Calculations on La₃NiPd₂Sn₃ (space group No. 189) with DFT-r2SCAN yield a ratio of absorption cross-section to particle volume for a small sphere suspended in water at wavelengths of 400 to 700 nm of 14 μm²/μm³ and a ratio of absorption cross-section to particle volume for a small sphere suspended in water at wavelengths of 700 to 1350 nm of 4.4 μm²/μm³.
With r2SCAN+rVV10, we obtain for Ba₄Ge₂Bi₅ (space group No. 10) a ratio of absorption cross-section to particle volume for a small sphere suspended in water at wavelengths of 400 to 700 nm of 15 μm²/μm³ and a ratio of absorption cross-section to particle volume for a small sphere suspended in water at wavelengths of 700 to 1350 nm of 7.5 μm²/μm³.
Calculations on La₂RhSi₃ (space group No. 191) with DFT-r2SCAN yield a ratio of absorption cross-section to particle volume for a small sphere suspended in water at wavelengths of 400 to 700 nm of 14 μm²/μm³ and a ratio of absorption cross-section to particle volume for a small sphere suspended in water at wavelengths of 700 to 1350 nm of 5.7 μm²/μm³.
With DFT-r2SCAN, we obtain for Ca₄Zr₃TaN₈ (space group No. 166) a ratio of absorption cross-section to particle volume for a small sphere suspended in water at wavelengths of 400 to 700 nm of 3.7 μm²/μm³ and a ratio of absorption cross-section to particle volume for a small sphere suspended in water at wavelengths of 700 to 1350 nm of 16 μm²/μm³.
With DFT-r2SCAN, we obtain for Yb3Zn11 (space group Immm) a ratio of absorption cross-section to particle volume for a small sphere suspended in water at wavelengths of 400 to 700 nm of 15 μm²/μm³ and a ratio of absorption cross-section to particle volume for a small sphere suspended in water at wavelengths of 700 to 1350 nm of 3.6 μm²/μm³.
Calculations on Mg8Rh2In (space group C2/m) with DFT-r2SCAN yield a ratio of absorption cross-section to particle volume for a small sphere suspended in water at wavelengths of 400 to 700 nm of 16 μm²/μm³ and a ratio of absorption cross-section to particle volume for a small sphere suspended in water at wavelengths of 700 to 1350 nm of 3.8 μm²/μm³.
Calculations on NiRhIn₂ (space group No. 123) with DFT-r2SCAN yield a ratio of absorption cross-section to particle volume for a small sphere suspended in water at wavelengths of 400 to 700 nm of 22 μm²/μm³ and a ratio of absorption cross-section to particle volume for a small sphere suspended in water at wavelengths of 700 to 1350 nm of 8.0 μm²/μm³.
With DFT-r2SCAN, we obtain for Ba2Au3Zn6 (space group P-62m) a ratio of absorption cross-section to particle volume for a small sphere suspended in water at wavelengths of 400 to 700 nm of 20 μm²/μm³ and a ratio of absorption cross-section to particle volume for a small sphere suspended in water at wavelengths of 700 to 1350 nm of 4.6 μm²/μm³.